Calculated properties

compound  symmetry  case  method  remark  result
AuAl5S8  F-43m  -  r2SCAN  -  Fröhlich α (electrons) 0.534; binding energy of the electron polaron 29 meV; polaron-renormalized electron effective mass 0.29 m_e; binding energy E_pol of a hole polaron 64 meV; mean energy of the longitudinal polar phonons 54 meV
PH2F3  Cmcm  at 1 GPa  PBEsol+D3  -  minimum optical phonon frequency ω_min at the Γ point (imaginary modes negative) 10.82 1/cm
ScNi₄Ga₈  I4/mmm, #139  -  r2SCAN  -  V_zz at the Sc nucleus 1.68 ×10²¹ V/m²; EFG asymmetry parameter η at the Sc site 0.00; magnitude of the Sc quadrupole coupling constant 8.93 MHz; frequency of the uppermost Sc NQR line 1.91 MHz; V_zz at the Ni nucleus -2.74 ×10²¹ V/m²; EFG asymmetry parameter η at the Ni site 0.10
IrCoSi₂  Pmn2₁, #31  -  PET-OMat-S (machine-learned potential)  -  minimum optical phonon frequency ω_min at the Γ point (imaginary modes negative) 108.3 1/cm
BPS₄  I222, #23  S-site vacancy, in the growth limit that most favours this defect  r2SCAN+rVV10 with HSE06 band edges  further charges may be stable  defect formation energy at the valence band maximum (q = +1) 1.10 eV; defect formation energy at the valence band maximum (q = 0) 1.31 eV
As₂Te₂Se  R3̄m, #166  -  r2SCAN+rVV10  -  square root of the per-axis mean-square displacement (MSD) of As at 0 K 0.053 angstrom; square root of the per-axis mean-square displacement (MSD) of Te at 0 K 0.040 angstrom; square root of the per-axis mean-square displacement (MSD) of Se at 0 K 0.048 angstrom
CaMnO(BO₃)  Pnma, #62  -  r2SCAN+U  -  conduction-band effective mass along c 2.4 m_e; electron effective mass along [010] 2.5 m_e; electron effective mass along a 4.8 m_e
Bi₂FeO₆  C2, #5  -  r2SCAN  -  ΔE_f -1.2 eV atom⁻¹
ordered ScPt₂Ga₀.₅Al₀.₅  Amm2, #38  -  r2SCAN  -  average QTAIM charge of Sc 1.71 e; average QTAIM charge of Pt -1.47 e; average QTAIM charge of Ga 0.50 e; average QTAIM charge of Al 1.96 e
VCrMn2  P4/mmm  -  r2SCAN + spin-orbit coupling  -  V orbital magnetic moment (spin quantization axis along c) -0.021 μB; vanadium orbital moment m_orb for S ∥ a -0.022 μB
CdGeAs₂(101) with an In(101) overlayer  -  -  r2SCAN+rVV10  -  shortest distance across the interface 2.69 angstrom; potential step due to the interface dipole -0.53 eV
Li₄Rh₂TlIn  P4̄m2, #115  -  r2SCAN  -  mean atomic volume 16 A^3/atom
Ti₄CrC₅  I4/m, #87  double counting: fixed, bands: r2scan, kelvin: 600  r2SCAN+DMFT at 600 K with a fixed double counting, paramagnetic  -  charge gap of the paramagnetic DMFT solution 0.0 eV; largest PM-state long-lived site magnetic moment along one axis calculated with DMFT 0.71 μB; largest DMFT instantaneous local moment m_inst along the spin quantisation axis 2.03 μB
Cs₂GeBr₂Cl₄  I4/mmm, #139  -  r2SCAN + spin-orbit coupling  -  spin splitting of the valence band 0.00 meV; valence-band spin-splitting strength α_v 0.00 eV Å; magnitude of the conduction-band spin splitting 0.00 meV; spin-splitting strength α in the conduction band 0.00 eV Å
Mg2Ag2Zn  C2/m  -  r2SCAN  -  interband imaginary permittivity ε″ at 0.5 eV 54; interband imaginary permittivity ε″ at 0.75 eV 15; interband imaginary permittivity ε″ at 1 eV 8.6; interband imaginary permittivity ε″ at 1.25 eV 10; interband imaginary permittivity ε″ at 1.5 eV 16; interband imaginary permittivity ε″ at 2 eV 20
B2 NiMn  Pm3̄m, #221  under uniaxial strain of +4.5% in the [001] direction, other dimensions fixed  PBEsol  -  near-Fermi-level density of states (DOS, window half-width ≈ 0.2 eV) 0.720 states/eV per atom; mean Fermi speed 3.425 10⁵ m/s; spin polarisation near the Fermi level -60.32 %; maximum spin magnetic moment on a single atom 3.518 μB; strain energy 11.80 meV atom⁻¹; uniaxial stress (+ tensile, − compressive) 7.022 GPa